Computed values

We ran hybrid DFT (HSE06) on CdZnGe2P4 (No. 18) and found that its unit-cell volume is 680.3 Å³ and its number of formula units Z is 4.
When TaRu2Pt (No. 12) is calculated with r²SCAN+SOC, the cell volume (8 atoms) is 117.9 Å³.
When EuPd4C4 (P42/nmc) is calculated with PBE+U, the volume of the unit cell (18 atoms) is 232.6 Å³.
We ran DFT (PBEsol) on Zn5S2Te3 (No. 160) and found that its unit cell volume (hexagonal axes) is 729.8 Å³, its number of formula units Z is 3 and its volume per atom is 24.33 Å³.
When Ag2POF5 (Imm2) is calculated with hybrid DFT (HSE06), the cell volume V (Z = 2) is 301.4 Å³.
We ran AM05 on MgPdO3 (P63/mmc) and found that its conventional cell volume (10 atoms) is 159.5 Å³ and its volume per atom is 15.95 Å³.
When Ti2Pd2GaBi (No. 122) is calculated with PET-OMat-S (machine-learned potential), the cell volume is 469.7 Å³ and the number of formula units Z is 4.
We ran DFT (PBEsol) on WRuIrRh (No. 47) and found that its unit cell volume (Z = 1) is 56.06 Å³.
When Pb2CaMoO6 (No. 225) is calculated with SCAN, the cell volume V (40 atoms) is 561.4 Å³.
When Cu2AlGaSe2Te2 (No. 5) is calculated with PET-OMat-S (machine-learned potential), the unit cell volume is 403.3 Å³ and the number of atoms in the cell is 16.
When TiMoRe2 (No. 225) is calculated with DFT (r2SCAN), the unit-cell volume is 241.0 Å³, the number of formula units Z is 4 and the volume per atom is 15.06 Å³.
We ran PET-OMat-S (machine-learned potential) on Pd3MnPtNi7 (No. 25) and found that its unit cell volume (12 atoms) is 151.7 Å³.
We ran PET-OMat-S (machine-learned potential) on CsCl-type TmCd (No. 221) and found that its unit cell volume is 50.60 Å³ and its number of formula units Z is 1.
When LaInO3 (P63/mmc) is calculated with hybrid DFT (HSE06), the conventional cell volume (Z = 2) is 156.0 Å³.
When TiAgAl3 (P3m1) is calculated with DFT (LDA), the unit-cell volume (5 atoms) is 86.69 Å³.
When skutterudite LaOs4Sb12 is calculated with MACE-MPA-0 (machine-learned potential), the volume of the unit cell (34 atoms) is 832.0 Å³.